{"compound": "MnAuGa", "space_group": "P-6m2, #187", "method": "r2SCAN meta-GGA", "Mn 3d partial density of states at the Fermi level per eV per Mn atom": 0.38, "Au 5d partial density of states at the Fermi level per eV per Au atom": 0.075, "Ga 4s partial density of states at the Fermi level per eV per Ga atom": 0.041, "Ga 4p partial density of states at the Fermi level per eV per Ga atom": 0.31}
{"compound": "CaRh5P2", "space_group": "Immm, #71", "method": "r2SCAN meta-GGA", "Ca 3d partial density of states at the Fermi level per eV per Ca atom": 0.13, "Rh 4d partial density of states at the Fermi level per eV per Rh atom": 0.55, "P 3p partial density of states at the Fermi level per eV per P atom": 0.19}